Simulation summary

| crystal | space group | case | method | remark | result |
|---|---|---|---|---|---|
| GaPd<sub>2</sub>Sc<sub>2</sub> | Immm | - | DFT (r2SCAN) | - | product of resistivity and electron mean free path along the least favourable axis 42.7 ×10⁻¹⁶ Ω m² |
| Ga<sub>2</sub>Cu<sub>2</sub>MgSr | P-3m1 | - | DFT (r2SCAN) | - | V<sub>zz</sub>(Ga) 4.51 ×10²¹ V/m²; (V<sub>xx</sub> − V<sub>yy</sub>)/V<sub>zz</sub> at the Ga site 0.00; unsigned quadrupole coupling constant (QCC) of Ga 18.7 MHz; highest pure quadrupole resonance frequency of gallium 9.33 MHz |
| Al<sub>4</sub>Pt<sub>3</sub>PdCa<sub>2</sub> | P-4m2 | - | DFT (r2SCAN) | - | real permittivity ε′ at 633 nm -13; Im(ε) at 633 nm 12 |
| Bi4MnSe7 | Cm | - | r2SCAN+rVV10 | - | ρ 7.25 g/cm³ |
| Rb2W2O7 | Pbam | - | DFT (r2SCAN) | - | atomic volume 15.4 Å3/atom |
| ordered W<sub>0.5</sub>Mo<sub>0.5</sub>TeSe | P-6m2 | vanadium substitutional on W, in the growth limit that most favours this defect | r2SCAN+rVV10 with HSE06 band edges | - | charge-state 0 formation energy (E<sub>F</sub> at the VB maximum) 0.71 eV; charge-state -1 formation energy (E<sub>F</sub> at the VB maximum) 0.79 eV |
| MnKFrF<sub>5</sub> | Pmmm | +1.8% shear deformation between [001] and [100] | DFT (r2SCAN) | doubtful | m<sub>h</sub>* (harmonic average over directions) 2.647 m_0 |
| Zr<sub>2</sub>MgC(10-11) | P6<sub>3</sub>/mmc | outermost layer Zr, subsurface C and, on the other side, outermost layer Mg, subsurface Zr and C | DFT (r2SCAN) | - | surface energy γ̄ (mean of top and bottom surfaces) 1.65 J m⁻²; mean direction-averaged surface stress (tensile positive) 1.3 N/m |